Calculated properties

## MnFeF₆ [P2/c, no. 13]
r²SCAN+U results
largest atomic moment: 4.03 μB
magnetisation: 0.00 T
lead of parallel spins over the best other order: -63.6 meV per magnetic atom